DFT results

| compound | theory | remark | result |
|---|---|---|---|
| P4/nmm LaOBr(001) on C2/m Ga2O3(100) | r2SCAN+rVV10 | - | work of separation 0.307 J/m²; shortest distance across 3.00 Å; interface dipole -0.353 eV |
| Fm-3m PbS(100) on I4mm Pb2ZrTiO6(110) [perovskite (100)] | r2SCAN+rVV10 | - | work of separation 1.33 J/m²; shortest distance across 2.62 Å; interface dipole 0.26 eV |
| Ti$_{3}$AlN (100) (Pm$\bar{3}$m) on top of NaInSe$_{2}$ (10$\bar{1}$4) (R$\bar{3}$m) | r2SCAN+rVV10 | this method failed a lab check: work of separation | work of separation 1.79 J/m² |
| SrS$_{2}$ (001) (I4/mcm) on top of Sr$_{2}$TiO$_{4}$ (001) (I4/mmm) | r2SCAN+rVV10 | - | work of separation 0.37 J/m²; shortest distance across 3.15 Å; interface dipole 0.34 eV |